Simulation summary

[GFN1-xTB (tight binding)] orthorhombic Ge5Sn7 (Pmm2): unit-cell volume (Z = 1) = 350.7 Å³, volume per atom = 29.22 Å³
[DFT (PBE)] monoclinic Ca2HfGeO6 (P2_1/c): unit-cell volume = 237.2 Å³, number of formula units Z = 2
[DFT (PBE)] orthorhombic lutetium silicide LuSi (Cmcm): unit-cell volume = 160.7 Å³, number of atoms in the cell = 8
[CHGNet 0.3.0 (machine-learned potential)] ω-Ti: unit-cell volume = 52.14 Å³, number of atoms in the cell = 3
[hybrid DFT (HSE06)] monoclinic Bi3FeMo2O12: unit-cell volume = 1005 Å³, number of atoms in the cell = 72, volume per atom = 13.96 Å³
[DFT (PBEsol)] HfTaC2 (P4/mmm): unit-cell volume = 46.05 Å³, number of formula units Z = 1, volume per atom = 11.51 Å³
[DFT (LDA)] diopside (CaMgSi2O6) (C2/c): unit-cell volume = 423.7 Å³, number of atoms in the cell = 40, volume per atom = 10.59 Å³
[DFT (PBEsol)] tetragonal intermetallic Co4Ru3Ni (P-4m2): unit-cell volume = 91.29 Å³, number of formula units Z = 1
[DFT (PBEsol)] tetragonal hafnium manganese phosphide HfMn4P2 (P4_2/mnm): unit-cell volume = 165.2 Å³, number of formula units Z = 2
[DFT (LDA)] L21 VCo2Al: unit-cell volume = 177.7 Å³, number of atoms in the cell = 16, volume per atom = 11.11 Å³
[DFT (LDA)] ScNi (Pm-3m): unit-cell volume = 29.28 Å³, number of formula units Z = 1, volume per atom = 14.64 Å³
[r2SCAN+SOC] trigonal InAl3SbAs3 (P3m1): unit-cell volume = 206.3 Å³, number of formula units Z = 1
[PBEsol+U] hexagonal copper indium sulfide CuInS2 (P6_3/mmc): unit-cell volume = 180.8 Å³, number of formula units Z = 2
[r2SCAN+rVV10] BiPtS3 (P3): unit-cell volume = 1685 Å³, number of formula units Z = 15
[r2SCAN+SOC] Y2SH4 (R-3m): unit-cell volume (hexagonal axes, Z = 3) = 249.9 Å³, volume per atom = 11.90 Å³
[DFT (r2SCAN)] tetragonal ZnSc2GeN4 (I-42m): unit-cell volume = 207.9 Å³, number of atoms in the cell = 16